Compound	Symmetry	Theory	Remark	Result
lithium ozonide	Imm2	r2SCAN and HSE06	signs depend on the cell's orientation	piezoelectric tensor component e15 0.12 C/m²; piezoelectric tensor component e24 -0.32 C/m²; piezoelectric tensor component e31 0.12 C/m²; piezoelectric tensor component e32 0.14 C/m²; piezoelectric tensor component e33 -0.10 C/m²
Ag₃PSe₄	Pmn2₁	r2SCAN meta-GGA	signs depend on the cell's orientation	piezoelectric tensor component e15 0.01 C/m²; piezoelectric tensor component e24 0.15 C/m²; piezoelectric tensor component e31 0.00 C/m²; piezoelectric tensor component e32 0.18 C/m²; piezoelectric tensor component e33 -0.37 C/m²
Cu(C4H4N2)(SCN)	P21	r2SCAN+rVV10 and r2SCAN	signs depend on the cell's orientation	piezoelectric tensor component e34 0.11 C/m²; piezoelectric tensor component e36 -0.07 C/m²
zinc(II) hydroxide	P2₁2₁2₁	r2SCAN meta-GGA	signs depend on the cell's orientation	piezoelectric tensor component e14 -0.27 C/m²; piezoelectric tensor component e25 -0.22 C/m²; piezoelectric tensor component e36 -0.16 C/m²
Ge2TeSe	R3m	r2SCAN+rVV10 and r2SCAN	signs depend on the cell's orientation	piezoelectric tensor component e15 0.31 C/m²; piezoelectric tensor component e22 -0.95 C/m²; piezoelectric tensor component e31 -0.23 C/m²; piezoelectric tensor component e33 0.95 C/m²
ordered CdTe₀.₇₅S₀.₂₅	Pmm2	r2SCAN+rVV10 and r2SCAN	signs depend on the cell's orientation	piezoelectric tensor component e15 0.14 C/m²; piezoelectric tensor component e24 -0.14 C/m²; piezoelectric tensor component e31 0.12 C/m²; piezoelectric tensor component e32 -0.13 C/m²; piezoelectric tensor component e33 -0.02 C/m²
ZrZnCa₂S₅	Cmc2₁	r2SCAN meta-GGA	signs depend on the cell's orientation	piezoelectric tensor component e15 0.13 C/m²; piezoelectric tensor component e24 0.05 C/m²; piezoelectric tensor component e31 0.28 C/m²; piezoelectric tensor component e32 0.51 C/m²; piezoelectric tensor component e33 0.48 C/m²
neodymium(III) formate	R3m	r2SCAN meta-GGA	signs depend on the cell's orientation	piezoelectric tensor component e15 -0.16 C/m²; piezoelectric tensor component e22 0.20 C/m²; piezoelectric tensor component e31 -0.09 C/m²; piezoelectric tensor component e33 -0.36 C/m²
orthorhombic SiP	Cmc21	r2SCAN+rVV10 and r2SCAN	signs depend on the cell's orientation	piezoelectric tensor component e15 0.01 C/m²; piezoelectric tensor component e24 0.02 C/m²; piezoelectric tensor component e31 0.00 C/m²; piezoelectric tensor component e32 0.00 C/m²; piezoelectric tensor component e33 0.03 C/m²
Al₂ZnSe₃S	P1	r2SCAN meta-GGA	signs depend on the cell's orientation	piezoelectric tensor component e11 0.00 C/m²; piezoelectric tensor component e12 -0.01 C/m²; piezoelectric tensor component e13 -0.01 C/m²; piezoelectric tensor component e14 -0.09 C/m²; piezoelectric tensor component e15 -0.02 C/m²; piezoelectric tensor component e16 0.00 C/m²
BaSe₂S	P4̄2₁m	r2SCAN+rVV10 and r2SCAN	signs depend on the cell's orientation	piezoelectric tensor component e14 -0.30 C/m²; piezoelectric tensor component e36 -0.35 C/m²
Ga₂MnTeSe₃	P1	r2SCAN+rVV10 and PBEsol+U	signs depend on the cell's orientation	piezoelectric tensor component e21 0.01 C/m²; piezoelectric tensor component e22 0.03 C/m²; piezoelectric tensor component e23 0.01 C/m²; piezoelectric tensor component e24 0.01 C/m²; piezoelectric tensor component e25 -0.04 C/m²; piezoelectric tensor component e26 0.03 C/m²
hexagonal lithium cadmium borate	-	r2SCAN meta-GGA	signs depend on the cell's orientation	piezoelectric tensor component e11 0.04 C/m²; piezoelectric tensor component e22 -0.51 C/m²